With HSE06+TS (on r2SCAN+D4's structures), we obtain for GaGeTe (R-3m, no. 166) (scheme: MBD-FI, parts: layers) an exfoliation energy from HSE06 with the Tkatchenko–Scheffler correction of 19.5 meV Å⁻².